Within r²SCAN, Ca5YAg6 in #65 is found to have an imaginary dielectric function ε2 (interband only) at 0.5 eV of 54, an imaginary dielectric function ε2 (interband only) at 0.75 eV of 16, an imaginary dielectric function ε2 (interband only) at 1 eV of 7.0, an imaginary dielectric function ε2 (interband only) at 1.25 eV of 4.3, an imaginary dielectric function ε2 (interband only) at 1.5 eV of 4.2 and an imaginary dielectric function ε2 (interband only) at 2 eV of 9.8.